DFT results

Calculations on calcium nickel oxide (CaNi4O6) [Cmcm, No. 63] with r2SCAN+U yield a density of 5.69 g/cm³, an energy above competing phases of 54 meV/atom and a states at Fermi level of 0.35 per eV per atom.

With r2SCAN+rVV10, we obtain for H2Mg3Mo2N8W2 [P-3m1, No. 164] a density of 7.98 g/cm³, an energy above competing phases of 2 meV/atom and a cohesive energy of 5.51 eV/atom.